Computed values

r²SCAN's bands fitted to HSE06's (with spin-orbit coupling) run on CsTl3Br4 (space group Pm-3m), temperature: 600, bands: hse06, doping: 21 finished: bandgap of the input band structure (HSE06 with spin-orbit coupling, negative if the bands overlap) = 2.73 eV